| formula | space group | functional | 6p orbital population per Bi atom (occupied states) | mean energy of the filled bismuth 6p states measured from the Fermi level [eV] |
|---|---|---|---|---|
| Bi1 Sn2 Sr2 | No. 65 | r2SCAN+rVV10 | 4.1 | -2.04 |